Calculated properties

## KAu2O4 [I41/a]
r2SCAN meta-GGA results
DOS-weighted average phonon frequency ω$_{av}$: 313 cm⁻¹
Debye temperature from the mean phonon frequency: 601 K
largest frequency gap in the phonon band structure: 67 cm⁻¹
vibrational energy at 0 K: 58.2 meV atom⁻¹
constant-volume specific heat capacity at 298 K: 0.280 kJ/(kg K)

## TiZnCd2 [P4/mmm], on the lattice of TiZnIn2
r2SCAN meta-GGA results
magnetization M: 0.35 μ_B/atom

## SrPuGeO5 [C2/c]
HSE06 hybrid DFT results
calculated direct gap E$_{g}$^dir: 3.16 eV

## hcp Ti, (10$\bar{1}$0) biaxial strain, ε = +1%
HSE03 results
calculated bandgap: 0.00 eV
observed: unstrained Ti (P63/mmc): band gap 0 eV (a metal, no gap)

## monoclinic BeNa$_{2}$GeO$_{4}$ (001) [No. 14], terminated by O over Be
r2SCAN meta-GGA results
γ$_{surf}$: 0.49 J m-2

## tetragonal ordered Ba$_{0.5}$Sr$_{0.25}$Ca$_{0.25}$Cl$_{2}$ [No. 139]
HSE06 hybrid DFT results
calculated bandgap: 6.24 eV

## tetragonal SnCdCu$_{2}$Te$_{4}$ [No. 121], P at the Cd position, site fraction 1/4
HSE06 hybrid DFT results
remark: doubtful: it includes the strain energy of another functional's geometry
energy of substitution: 3.23 eV

## rhombohedral ordered AlAs$_{0.4}$Sb$_{0.6}$ [No. 166], (11$\bar{2}$0) biaxial strain, ε = -3%
PET-OMAD-S (machine-learned potential) results
lowest zone-center optical phonon frequency (negative if imaginary): 52.73 cm⁻¹